First-principles data

Calculations on Mg2SiO4 (Fd-3m) with r²SCAN yield a r2SCAN-BTE phonon thermal conductivity at 300 K, maximised over all directions of 33.37 W/m·K and a ratio of lattice thermal conductivity to coefficient of linear thermal expansion at 300 K (r2SCAN) of 5.05 MW/m.

With r²SCAN, we obtain for B1 C1 Nb2 (Cmcm) a ρλ figure of merit along the worst transport axis of 13.6 ×10⁻¹⁶ Ω m².

With r²SCAN, we obtain for In3 Ir2 Rh1 Y3 (P-62m) an unscreened plasma frequency of 3.27 eV, a Fermi velocity vF (rms) of 3.89 ×10⁵ m/s, a figure of merit ρ0λ of 19.4 ×10⁻¹⁶ Ω m², a smallest principal plasma frequency of 2.69 eV, a maximum Drude plasma frequency of 4.20 eV and a ρ0λ along the best axis of 11.6 ×10⁻¹⁶ Ω m².

Calculations on neutral interstitial zinc (Zn_i) in Cu2 S4 Sn1 Zn1 (P-42c) (32-atom host supercell) with mTASK yield a theoretical maximum gap around the Fermi energy of 0.551 eV and a theoretical energy gap between occupied and unoccupied states of 0.551 eV.

With r2SCAN+rVV10 with HSE06 band edges, we obtain for interstitial antimony (Sb_i) in ordered In0.25Al0.75Sb (P-43m) (at the allowed chemical potentials that minimize its formation energy) an E_form (EF at midgap) of 3.13 eV.

With r²SCAN, we obtain for Ba3ZrTa2O9 (P4/mmm) a unit cell dimension a of 4.128 Å and a unit cell dimension c of 12.40 Å.

Calculations on Cu2 Ga1 In1 O4 (P-3m1) with r²SCAN yield a theoretical band-gap energy of 0.79 eV.

Calculations on TlNbO4 (P2/c) with SevenNet-0+D3(BJ) (machine-learned potential) yield a softest optical mode frequency at q = 0 (negative if unstable) of 75.42 cm⁻¹.

With r2SCAN with HSE06 band edges, we obtain for a fluorine-on-oxygen substitution (F_O) in Cr1 K3 Mn1 O8 (R3m) (Wyckoff site 3a, x = 0, y = 0, z = 0.87) (remark: further charges may be stable) a zero-phonon line (ZPL) for hole capture at q = 0 of 0.99 eV, a dFC (hole capture, initial charge state 0) of 0.61 eV, a mean phonon energy ħω for hole capture at q = 0 of 69 meV, a lower-bound estimate of the Huang–Rhys parameter S for hole trapping in charge state 0 of 8.9 and a classical NMP hole-capture barrier (initial charge state 0) of 0.06 eV.

Calculations on N on Se's site in trigonal Se (P3121) with r2SCAN+rVV10 with HSE06 band edges yield a ZPL of the conduction-band-to-defect transition (initial charge state 0) of 0.97 eV, an E_rel (e⁻ capture at q = 0) of 0.34 eV, an average phonon energy for electron capture in charge state 0 of 36 meV, a classical NMP barrier (e⁻ capture, initial charge state 0) of 0.29 eV, a PL peak position for radiative electron capture by the 0 charge state of 0.63 eV and an emission FWHM at 300 K for electron capture in charge state 0 of 0.34 eV.

With r2SCAN+U, we obtain for Mn and Sb on each other's sites in Ca2MnSbO6 (P21/m) (charge: 0) a defect formation energy E_form of a closely spaced antisite pair of 0.38 eV.

Calculations on 2H-TaSe2 (P6_3/mmc) with optB88-vdW yield a sliding energy barrier of 2.07 meV/Å² and an energy barrier for interlayer sliding at the more resistant gap if two exist of 2.07 meV/Å².

With r²SCAN, we obtain for B1 C1 Co1 Y1 (P4/nmm) a principal component of the electric field gradient at the yttrium site of 4.83 ×10²¹ V/m², an asymmetry parameter η of the Y EFG tensor of 0.00, a principal component of the electric field gradient at the cobalt site of 0.76 ×10²¹ V/m², an asymmetry parameter η of the Co EFG tensor of 0.00, a magnitude of the Co quadrupole coupling constant of 7.73 MHz and a maximum cobalt nuclear quadrupole resonance (NQR) frequency of 1.66 MHz.

Calculations on Ba1 Bi1 Cd2 Sb1 (P3m1) with HSE yield a theoretical band-gap energy of 0.15 eV.

Calculations on B2 Fe1 Nb2 (P4/mbm) with r²SCAN yield a mean atomic volume of 11.4 Å³/atom.

With r2SCAN+rVV10, we obtain for Cs1 Ge1 Li1 P2 (C2/m) a NN Ge–P separation of 2.33 Å, a NN Li–P separation of 2.41 Å and a NN Cs–P separation of 3.54 Å.

Calculations on C14H23NOSi (P-1) with r2SCAN+rVV10 yield a 2p-projected electron count per C site in the occupied bands of 3.1, an occupied C 2p band center relative to the valence band maximum of -3.64 eV, a 2p-projected electron count per O site in the occupied bands of 4.8 and an occupied O 2p band center relative to the valence band maximum of -3.18 eV.

Calculations on Ba4InIrO8 (Cmmm) with r²SCAN yield an RMS atomic displacement (Ir, a axis, 298 K) of 0.055 Å, an rms vibrational amplitude of Ir in the b direction at 298 K of 0.065 Å, an rms vibrational amplitude of iridium in the c direction at 298 K of 0.055 Å, an RMS atomic displacement (O, a axis, 298 K) of 0.102 Å, an rms vibrational amplitude of O in the b direction at 298 K of 0.097 Å and an rms vibrational amplitude of oxygen in the c direction at 298 K of 0.104 Å.

With r²SCAN, we obtain for Ga1 Sc2 Zn1 (Fm-3m) a shear modulus μ of 52.4 GPa, a Young's modulus (Y) of 130 GPa, a transverse contraction ratio of 0.24, a ρ_calc of 5.06 g/cm³, a modulus of hydrostatic compression of 84.7 GPa and a universal anisotropy factor AU of 1.9.

Calculations on HfFe5S6 (P-31m) with optPBE-vdW (remark: not the ground state) yield an E_form of -0.59 eV atom⁻¹.

With r²SCAN, we obtain for Ag6 Al1 In2 (C2/c) a ρλ figure of merit along the worst transport axis of 15.5 ×10⁻¹⁶ Ω m².

Calculations on a Nb3Pt(100) [Pm-3n]/Cs2S(100) [Pnma] stack with r2SCAN+rVV10 yield a minimum interfacial distance of 2.56 Å and a dipole potential step across the interface of 4.12 eV.

With r²SCAN, we obtain for Cu1 Hf1 In1 (Cmcm) an unscreened plasma frequency of 3.91 eV, a Fermi velocity vF (rms) of 4.96 ×10⁵ m/s, a figure of merit ρ0λ of 17.2 ×10⁻¹⁶ Ω m², a smallest principal plasma frequency of 3.11 eV, a maximum Drude plasma frequency of 4.46 eV and a ρ0λ along the best axis of 13.2 ×10⁻¹⁶ Ω m².

With r²SCAN, we obtain for Ba2 Cu5 La1 S6 (C2/m) a stiffness matrix element C44 of 28.3 GPa, a stiffness matrix element C55 of 24.3 GPa, a stiffness matrix element C66 of 41.0 GPa, a stiffness matrix element C15 of 1.3 GPa, a stiffness matrix element C25 of -7.1 GPa and a stiffness matrix element C35 of 12.4 GPa.

Calculations on Ga1 Ge1 Sr1 (P3m1) with r²SCAN yield a shear modulus μ of 39.0 GPa, a Young's modulus (Y) of 92.9 GPa, a transverse contraction ratio of 0.19, a ρ_calc of 5.10 g/cm³, a modulus of hydrostatic compression of 48.1 GPa and a universal anisotropy factor AU of 0.45.

With r²SCAN, we obtain for Sr2Cu3O4Cl2 (I4/mmm) a site-resolved magnetic moment (O) of 0.09 μ_B.

With GGA-PBEsol, we obtain for Nb1 Ni2 Ti1 Zn2 (P-3m1) ((0001) plane strained biaxially by -0.75%) a density of electronic states g(E) within roughly 0.2 eV on either side of the Fermi level of 0.453 states/eV per atom, a strain energy of 2.159 meV/atom and an average in-plane stress (tensile positive) of -2.930 GPa.

Calculations on Al1 F5 Li2 (Cmcm) with r²SCAN (remark: has imaginary modes; without LO-TO splitting) yield a highest-frequency Γ mode without LO–TO splitting of 738 cm⁻¹.

Calculations on C18H12CuN6S4 (P-1) with r2SCAN+rVV10 yield an E_hull of 289 meV/atom, a cohesive energy (E_coh) of 5.06 eV atom⁻¹ and a ρ_calc of 1.66 g/cm³.

Calculations on YPbH (P-6m2) with r²SCAN yield a perceptual lightness L* of 76, a CIELAB a* of -2, a b* of -5 and a C* value in CIELAB color space of 5.

With r²SCAN, we obtain for the (510) O2 Sc5 surface (C2/c) (O-terminated, with 5 Sc beneath) an electron work function of 3.38 eV.

With EAM (force field), we obtain for Au1 Ta1 Zr2 (P4/mmm) a C44 of 58.40 GPa, a Γ-point frequency of the computational cell's topmost phonon branch of 156.9 cm⁻¹, an isotropic Poisson ratio (VRH) of 0.385, a polycrystalline longitudinal sound velocity of 3.932 km/s, a transverse acoustic velocity vT in polycrystalline form of 1.699 km/s and a ΘD (elastic) of 207.3 K.